Within r2SCAN+rVV10, Tl<sub>2</sub>Se (thallium(I) selenide) [Cmc2<sub>1</sub>, No. 36] is found to have a unit cell volume (Z = 12) of 1150 Å³.

Within r2SCAN+U, LaCr(PO<sub>4</sub>)<sub>2</sub> [P-3, No. 147] is found to have a unit cell volume of 142.9 Å³ and a number of formula units Z of 1.

layered LiRhO<sub>2</sub> was studied in PET-OMat-S (machine-learned potential), where its unit cell volume (hexagonal axes, 12 atoms) equals 115.9 Å³.

Within r2SCAN, hexagonal Pd<sub>2</sub>Ge [P-62m, No. 189] is found to have a unit cell volume of 135.5 Å³ and a number of atoms in the cell of 9.

anatase-type zirconia was studied in LDA, where its unit cell volume equals 167.5 Å³ and its number of atoms in the cell equals 12.

zinc-blende gallium phosphide was studied in r2SCAN, where its unit cell volume equals 162.0 Å³ and its number of atoms in the cell equals 8.

La<sub>3</sub>SO<sub>3</sub> [R-3, No. 148] was studied in r2SCAN, where its unit cell volume (hexagonal axes) equals 883.3 Å³ and its number of atoms in the cell equals 42.

Within GFN1-xTB (tight binding), Ga<sub>2</sub>Al<sub>3</sub>P<sub>4</sub>As [Imm2, No. 44] is found to have a unit cell volume (20 atoms) of 436.9 Å³ and a volume per atom of 21.85 Å³.

AgIn<sub>6</sub>Sn [P4/mmm, No. 123] was studied in r2SCAN, where its unit cell volume equals 200.0 Å³, its number of formula units Z equals 1 and its volume per atom equals 25.00 Å³.

Mg5ZnO6 [P-4m2] was studied in PBEsol, where its unit cell volume (Z = 1) equals 174.3 Å³.

Mg<sub>3</sub>BeSe<sub>4</sub> [P-43m, No. 215] was studied in HSE06, where its unit cell volume (8 atoms) equals 190.3 Å³ and its volume per atom equals 23.79 Å³.

Within HSE06, CaTaO<sub>2</sub>N (calcium tantalum oxynitride) [I2<sub>1</sub>2<sub>1</sub>2<sub>1</sub>, No. 24] is found to have a unit cell volume of 245.8 Å³, a number of atoms in the cell of 20 and a volume per atom of 12.29 Å³.

Within r2SCAN+U, Mn<sub>3</sub>PdF<sub>8</sub> [P2, No. 3] is found to have a unit cell volume (12 atoms) of 157.8 Å³ and a volume per atom of 13.15 Å³.

HfRhZn<sub>2</sub> [Cmm2, No. 35] was studied in PET-MAD-S 1.6 (machine-learned potential) (remark: doubtful: it relaxed to a cell whose proportions differ from the given one's by over 8%), where its unit cell volume (Z = 2) equals 127.5 Å³ and its volume per atom equals 15.94 Å³.

PbTa<sub>6</sub>C<sub>3</sub>Ge<sub>4</sub> [R3m, No. 160] was studied in PBEsol, where its unit cell volume (hexagonal axes) equals 737.6 Å³, its number of formula units Z equals 3 and its volume per atom equals 17.56 Å³.

Nd<sub>5</sub>AgTe<sub>4</sub> [Immm, No. 71] was studied in r2SCAN, where its unit cell volume equals 632.0 Å³, its number of atoms in the cell equals 20 and its volume per atom equals 31.60 Å³.